DFT results

When C6H9BBr3P (space group P21/c) is calculated with r2SCAN+rVV10, the number of electrons in occupied 2p states per C atom is 3.2, the number of electrons in occupied 1s states per H atom is 0.7, the H 1s-band center vs. VBM (occupied states) is -5.48 eV, the number of electrons in occupied 2p states per B atom is 2.3, the number of electrons in occupied 3p states per P atom is 2.7 and the number of electrons in occupied 4p states per Br atom is 5.3.
When tetragonal CaAu$_2$ZnGa (space group I$\bar{4}$m2) is calculated with r2SCAN meta-GGA, the number of electrons in occupied 4p states per Ga atom is 2.8 and the barycentre of the filled part of the Ga 4p band referenced to the Fermi energy is -3.46 eV.
We ran r2SCAN+U+rVV10 on orthorhombic Cs$_2$VBr$_4$Cl$_2$ (space group Fmmm) and found that its number of electrons in occupied 5p states per Cs atom is 6.0, its Cs 5p-band center vs. VBM (occupied states) is -6.57 eV, its number of electrons in occupied 3d states per V atom is 3.4, its V 3d-band center vs. VBM (occupied states) is -2.59 eV, its number of electrons in occupied 4p states per Br atom is 5.5 and its Br 4p-band center vs. VBM (occupied states) is -1.52 eV.
When tetragonal YRhZnGe$_2$ (space group I$\bar{4}$m2) is calculated with r2SCAN meta-GGA, the number of electrons in occupied 4d states per Y atom is 2.2, the barycentre of the filled part of the Y 4d band referenced to the Fermi energy is -2.54 eV, the number of electrons in occupied 4d states per Rh atom is 8.5, the barycentre of the filled part of the Rh 4d band referenced to the Fermi energy is -2.50 eV, the number of electrons in occupied 3d states per Zn atom is 9.9 and the barycentre of the filled part of the Zn 3d band referenced to the Fermi energy is -7.72 eV.
When Sc3Ni8Pd (space group R3m) is calculated with r2SCAN meta-GGA, the number of electrons in occupied 3d states per Sc atom is 1.9, the barycentre of the filled part of the Sc 3d band referenced to the Fermi energy is -2.39 eV, the number of electrons in occupied 3d states per Ni atom is 8.9, the barycentre of the filled part of the Ni 3d band referenced to the Fermi energy is -1.98 eV, the number of electrons in occupied 4d states per Pd atom is 9.4 and the barycentre of the filled part of the Pd 4d band referenced to the Fermi energy is -2.97 eV.
When trigonal NiNpMoO$_6$ (space group P$\bar{3}$1c) is calculated with r2SCAN+U, the number of electrons in occupied 3d states per Ni atom is 8.2, the Ni 3d-band center vs. VBM (occupied states) is -3.60 eV, the number of electrons in occupied 6d states per Np atom is 1.6, the Np 6d-band center vs. VBM (occupied states) is -4.98 eV, the number of electrons in occupied 5f states per Np atom is 3.6 and the Np 5f-band center vs. VBM (occupied states) is -2.54 eV.
We ran r2SCAN meta-GGA on Tl6PoO12 (space group R-3) and found that its number of electrons in occupied 6s states per Tl atom is 0.8, its barycentre of the filled part of the Tl 6s band referenced to the Fermi energy is -5.01 eV, its number of electrons in occupied 6p states per Tl atom is 0.7, its barycentre of the filled part of the Tl 6p band referenced to the Fermi energy is -2.68 eV, its number of electrons in occupied 6p states per Po atom is 1.4 and its barycentre of the filled part of the Po 6p band referenced to the Fermi energy is -4.38 eV.
When MnFe3Sn2(PO4)6 (space group R3) is calculated with r2SCAN+U, the number of electrons in occupied 3d states per Mn atom is 5.2, the Mn 3d-band center vs. VBM (occupied states) is -2.53 eV, the number of electrons in occupied 3d states per Fe atom is 5.8, the Fe 3d-band center vs. VBM (occupied states) is -6.19 eV, the number of electrons in occupied 5s states per Sn atom is 0.7 and the Sn 5s-band center vs. VBM (occupied states) is -10.20 eV.
We ran r2SCAN+rVV10 on Ag3InGa8Se14 (space group Cm) and found that its number of electrons in occupied 4d states per Ag atom is 9.8, its Ag 4d-band center vs. VBM (occupied states) is -3.05 eV, its number of electrons in occupied 5s states per In atom is 1.9, its In 5s-band center vs. VBM (occupied states) is -2.87 eV, its number of electrons in occupied 5p states per In atom is 0.8 and its number of electrons in occupied 4s states per Ga atom is 1.0.
We ran r2SCAN+rVV10 on monoclinic C$_{14}$H$_{14}$N$_8$S$_4$ (space group P2$_1$/c) and found that its number of electrons in occupied 2p states per C atom is 2.5, its C 2p-band center vs. VBM (occupied states) is -5.52 eV, its number of electrons in occupied 1s states per H atom is 0.6, its H 1s-band center vs. VBM (occupied states) is -7.14 eV, its number of electrons in occupied 2p states per N atom is 3.6 and its N 2p-band center vs. VBM (occupied states) is -5.52 eV.
When rhombohedral Ca$_2$MgAl$_3$ (space group R$\bar{3}$m) is calculated with r2SCAN meta-GGA, the number of electrons in occupied 3p states per Al atom is 2.9 and the barycentre of the filled part of the Al 3p band referenced to the Fermi energy is -2.41 eV.
We ran r2SCAN meta-GGA on monoclinic HfPdAu$_6$ (space group C2/m) and found that its number of electrons in occupied 5d states per Hf atom is 3.0, its barycentre of the filled part of the Hf 5d band referenced to the Fermi energy is -3.57 eV, its number of electrons in occupied 4d states per Pd atom is 9.5, its barycentre of the filled part of the Pd 4d band referenced to the Fermi energy is -2.15 eV, its number of electrons in occupied 5d states per Au atom is 9.7 and its barycentre of the filled part of the Au 5d band referenced to the Fermi energy is -4.75 eV.
When tetragonal HgCdGeSe$_4$ (space group I$\bar{4}$) is calculated with r2SCAN+rVV10, the number of electrons in occupied 5d states per Hg atom is 10, the Hg 5d-band center vs. VBM (occupied states) is -6.35 eV, the number of electrons in occupied 4d states per Cd atom is 10, the Cd 4d-band center vs. VBM (occupied states) is -7.99 eV, the number of electrons in occupied 4s states per Ge atom is 1.3 and the Ge 4s-band center vs. VBM (occupied states) is -9.54 eV.
When monoclinic C$_{11}$H$_{10}$O$_3$N$_2$S (space group Cm) is calculated with r2SCAN+rVV10, the number of electrons in occupied 2p states per N atom is 3.5, the N 2p-band center vs. VBM (occupied states) is -4.57 eV, the number of electrons in occupied 3p states per S atom is 3.7 and the S 3p-band center vs. VBM (occupied states) is -3.01 eV.
We ran r2SCAN+rVV10 on NH$_4$F-III and found that its number of electrons in occupied 2p states per N atom is 4.2, its N 2p-band center vs. VBM (occupied states) is -5.53 eV, its number of electrons in occupied 1s states per H atom is 0.5, its H 1s-band center vs. VBM (occupied states) is -5.63 eV, its number of electrons in occupied 2p states per F atom is 5.7 and its F 2p-band center vs. VBM (occupied states) is -0.53 eV.
When hexagonal Zr$_5$CoSn$_3$ (space group P6$_3$/mcm) is calculated with r2SCAN meta-GGA, the number of electrons in occupied 5p states per Sn atom is 3.0 and the barycentre of the filled part of the Sn 5p band referenced to the Fermi energy is -2.62 eV.
We ran r2SCAN+rVV10 on rhombohedral SbS$_{24}$Cl$_3$ (space group R3m) and found that its number of electrons in occupied 5s states per Sb atom is 1.8, its Sb 5s-band center vs. VBM (occupied states) is -8.26 eV, its number of electrons in occupied 5p states per Sb atom is 2.1, its number of electrons in occupied 3p states per S atom is 4.1, its number of electrons in occupied 3p states per Cl atom is 5.4 and its Cl 3p-band center vs. VBM (occupied states) is -3.05 eV.
When tetragonal MgTi$_2$FeIr$_2$Al$_2$ (space group P$\bar{4}$m2) is calculated with r2SCAN meta-GGA, the number of electrons in occupied 3d states per Ti atom is 3.0, the barycentre of the filled part of the Ti 3d band referenced to the Fermi energy is -2.28 eV, the number of electrons in occupied 3d states per Fe atom is 6.9, the barycentre of the filled part of the Fe 3d band referenced to the Fermi energy is -1.96 eV, the number of electrons in occupied 5d states per Ir atom is 8.1 and the barycentre of the filled part of the Ir 5d band referenced to the Fermi energy is -3.41 eV.
When tetragonal Nb$_5$GaSi$_2$ (space group I4/mcm) is calculated with r2SCAN meta-GGA, the number of electrons in occupied 4d states per Nb atom is 4.3, the barycentre of the filled part of the Nb 4d band referenced to the Fermi energy is -2.28 eV, the number of electrons in occupied 4s states per Ga atom is 1.1, the barycentre of the filled part of the Ga 4s band referenced to the Fermi energy is -7.05 eV, the number of electrons in occupied 4p states per Ga atom is 2.4 and the barycentre of the filled part of the Ga 4p band referenced to the Fermi energy is -2.53 eV.
We ran r2SCAN meta-GGA on orthorhombic Y$_4$PtGa$_3$ (space group Pmm2) and found that its number of electrons in occupied 4p states per Ga atom is 2.5 and its barycentre of the filled part of the Ga 4p band referenced to the Fermi energy is -1.86 eV.
We ran r2SCAN meta-GGA on cubic MoMnCo$_{21}$B$_6$ (space group F$\bar{4}$3m) and found that its number of electrons in occupied 4d states per Mo atom is 5.3, its barycentre of the filled part of the Mo 4d band referenced to the Fermi energy is -3.32 eV, its number of electrons in occupied 3d states per Mn atom is 5.7, its barycentre of the filled part of the Mn 3d band referenced to the Fermi energy is -2.24 eV, its number of electrons in occupied 3d states per Co atom is 7.8 and its barycentre of the filled part of the Co 3d band referenced to the Fermi energy is -2.58 eV.
We ran r2SCAN meta-GGA on La6N5S (space group C2/m) and found that its number of electrons in occupied 5d states per La atom is 1.5, its barycentre of the filled part of the La 5d band referenced to the Fermi energy is -2.59 eV, its number of electrons in occupied 4f states per La atom is 0.2, its barycentre of the filled part of the La 4f band referenced to the Fermi energy is -2.24 eV, its number of electrons in occupied 2p states per N atom is 4.0 and its barycentre of the filled part of the N 2p band referenced to the Fermi energy is -2.33 eV.
We ran r2SCAN meta-GGA on rhombohedral Sc$_4$PdCuGa$_2$ (space group R$\bar{3}$m) and found that its number of electrons in occupied 4s states per Ga atom is 1.3, its barycentre of the filled part of the Ga 4s band referenced to the Fermi energy is -6.58 eV, its number of electrons in occupied 4p states per Ga atom is 2.9 and its barycentre of the filled part of the Ga 4p band referenced to the Fermi energy is -2.23 eV.
We ran r2SCAN meta-GGA on Mg2AgZn3 (space group R-3m) and found that its number of electrons in occupied 4d states per Ag atom is 9.8, its barycentre of the filled part of the Ag 4d band referenced to the Fermi energy is -5.79 eV, its number of electrons in occupied 3d states per Zn atom is 10 and its barycentre of the filled part of the Zn 3d band referenced to the Fermi energy is -7.90 eV.
When triclinic PbCoHBP$_2$O$_9$ (space group P$\bar{1}$) is calculated with r2SCAN+U, the number of electrons in occupied 1s states per H atom is 0.3, the H 1s-band center vs. VBM (occupied states) is -7.35 eV, the number of electrons in occupied 2p states per B atom is 1.1, the B 2p-band center vs. VBM (occupied states) is -7.37 eV, the number of electrons in occupied 3p states per P atom is 1.1 and the P 3p-band center vs. VBM (occupied states) is -6.08 eV.
When rhombohedral YAuAl$_4$Ge$_2$ (space group R$\bar{3}$m) is calculated with r2SCAN meta-GGA, the number of electrons in occupied 4d states per Y atom is 2.0, the barycentre of the filled part of the Y 4d band referenced to the Fermi energy is -3.08 eV, the number of electrons in occupied 5d states per Au atom is 9.5, the barycentre of the filled part of the Au 5d band referenced to the Fermi energy is -6.94 eV, the number of electrons in occupied 3p states per Al atom is 2.1 and the barycentre of the filled part of the Al 3p band referenced to the Fermi energy is -4.60 eV.
When orthorhombic La$_6$Pd$_2$Ga (space group Immm) is calculated with r2SCAN meta-GGA, the number of electrons in occupied 5d states per La atom is 2.2, the barycentre of the filled part of the La 5d band referenced to the Fermi energy is -1.49 eV, the number of electrons in occupied 4f states per La atom is 0.1, the barycentre of the filled part of the La 4f band referenced to the Fermi energy is -1.51 eV, the number of electrons in occupied 4d states per Pd atom is 9.1 and the barycentre of the filled part of the Pd 4d band referenced to the Fermi energy is -3.68 eV.
We ran r2SCAN meta-GGA on tetragonal Hf$_2$ZrPt (space group P4/mmm) and found that its number of electrons in occupied 5d states per Hf atom is 3.0, its barycentre of the filled part of the Hf 5d band referenced to the Fermi energy is -2.20 eV, its number of electrons in occupied 4d states per Zr atom is 3.2, its barycentre of the filled part of the Zr 4d band referenced to the Fermi energy is -1.37 eV, its number of electrons in occupied 5d states per Pt atom is 8.9 and its barycentre of the filled part of the Pt 5d band referenced to the Fermi energy is -4.30 eV.
We ran r2SCAN meta-GGA on monoclinic La$_8$CoRhAu$_2$ (space group P2/m) and found that its number of electrons in occupied 4d states per Rh atom is 8.2, its barycentre of the filled part of the Rh 4d band referenced to the Fermi energy is -2.88 eV, its number of electrons in occupied 5d states per Au atom is 9.5 and its barycentre of the filled part of the Au 5d band referenced to the Fermi energy is -5.12 eV.
When triclinic La$_5$GdN$_6$ (space group P1) is calculated with r2SCAN meta-GGA, the number of electrons in occupied 4f states per Gd atom is 7.1, the Gd 4f-band center vs. VBM (occupied states) is -3.63 eV, the number of electrons in occupied 2p states per N atom is 4.0 and the N 2p-band center vs. VBM (occupied states) is -1.41 eV.
We ran r2SCAN meta-GGA on monoclinic LaPd$_8$In$_2$ (space group C2/m) and found that its number of electrons in occupied 5d states per La atom is 2.1, its barycentre of the filled part of the La 5d band referenced to the Fermi energy is -3.12 eV, its number of electrons in occupied 4f states per La atom is 0.3, its barycentre of the filled part of the La 4f band referenced to the Fermi energy is -2.47 eV, its number of electrons in occupied 4d states per Pd atom is 9.3 and its barycentre of the filled part of the Pd 4d band referenced to the Fermi energy is -2.74 eV.
When Ce3TaO6Br3 (space group P63/m) is calculated with r2SCAN+U, the number of electrons in occupied 2p states per O atom is 4.8, the barycentre of the filled part of the O 2p band referenced to the Fermi energy is -3.61 eV, the number of electrons in occupied 4p states per Br atom is 5.3 and the barycentre of the filled part of the Br 4p band referenced to the Fermi energy is -2.60 eV.